Simulation summary

Calculations on the (0001) surface plane of quartz (silica) (space group P3121) with r2SCAN yield a surface ionization energy of 8.70 eV. As measured, SiO2 (amorphous) has a surface ionisation energy of 9.4 eV.
Calculations on a sheet of HfSn2Se6 (space group P-31m) (3-layer-thick film) with PBEsol yield a surface ionization energy of 6.09 eV.
Calculations on the (110) surface plane of BaInTaO5 (space group C2/c) (11.0 Å thick) with PBEsol yield a surface ionization energy of 5.41 eV.
Calculations on the (102) surface plane of Ba2YFe3O8 (space group P4/mmm) (a half layer of FeO termination above Ba, from the bulk band edges) with HSE06 yield a surface ionization energy of 5.10 eV.
With r2SCAN, we obtain for the (100) surface of LiZnAsSe4 (space group I-4) a surface ionization energy of 6.12 eV.
With HSE06, we obtain for the (001) surface plane of PdSiS3 (space group C2/m) (S termination above Si, from the bulk band edges) a surface ionization energy of 6.84 eV.
With r2SCAN, we obtain for the (001) surface of Cu2HgSiSe2S2 (space group C2) (ending in half a plane of Hg over Se, from the bulk band edges) a surface ionization energy of 4.90 eV.
Calculations on the (001) surface plane of Y2Bi2O7 (space group P21) (O termination above Bi, O and O, from the bulk band edges) with r2SCAN yield a surface ionization energy of 5.51 eV.
Calculations on the (101) surface of Ca4P2O (space group I4/mmm) (ending in Ca over P, from the bulk band edges) with HSE06 yield a surface ionization energy of 3.21 eV.
Calculations on the (110) surface plane of Cu2CdGeSe3S (space group Cm) (a half layer of Cd termination above Se, from the bulk band edges) with HSE06 yield a surface ionization energy of 5.32 eV.
With HSE06, we obtain for the (011) surface plane of Ba3Si2B6O16 (space group P-1) (a half layer of Ba termination above B, from the bulk band edges) a surface ionization energy of 6.00 eV.
With r2SCAN, we obtain for the (102) surface of HgZnS2 (space group I-42d) a surface ionization energy of 6.05 eV.
Calculations on the (110) surface plane of GdMoO4Cl (space group C2/m) (Cl termination above O, from the bulk band edges) with HSE06 yield a surface ionization energy of 9.21 eV.
With r2SCAN+rVV10, we obtain for the (001) surface plane of PbLu2Te4 (space group P2/m) a surface ionization energy of 4.38 eV.
Calculations on the (010) surface plane of CsPdTe (space group C2/m) (9.1 Å thick) with HSE06 yield a surface ionization energy of 4.51 eV.
Calculations on a sheet of Hf3TiS8 (same cell size and shape as Hf3TiSe8) with LDA yield an ionization potential of 6.58 eV.
With HSE06, we obtain for the (11-20) surface of Ni2ScSbO6 (space group R3) (ending in O over 2 O, from the bulk band edges) a surface ionization energy of 8.20 eV.
Calculations on a sheet of PtNiS4 (space group P2/m) (1 monolayer) with rMS-RPBEl yield a surface ionization energy of 6.07 eV.
With HSE06, we obtain for the (110) surface plane of K2PdF4 (potassium tetrafluoropalladate(II)) (space group C2/m) (15.0 Å thick) a surface ionization energy of 5.95 eV.
With r2SCAN, we obtain for the (100) surface plane of CaAgAsO4 (space group I-4) (8.4 Å thick) a surface ionization energy of 5.94 eV.
With r2SCAN+rVV10, we obtain for the (010) surface plane of GaSe (gallium selenide) (space group P21/c) a surface ionization energy of 5.82 eV. Experiment gives GaSe (phase not stated) a surface ionisation energy of 5.4 eV.
Calculations on the (001) surface of TlSbSeS (space group P21/m) with r2SCAN+rVV10 yield a surface ionization energy of 4.22 eV.
With r2SCAN+rVV10, we obtain for the (0001) surface plane of Y4O4NI (space group P-3m1) a surface ionization energy of 5.43 eV.
With HSE06, we obtain for the (0001) surface plane of hexagonal GST-147 (space group P-3m1) (Te termination above Sb, Te and Sb, from the bulk band edges) a surface ionization energy of 4.68 eV.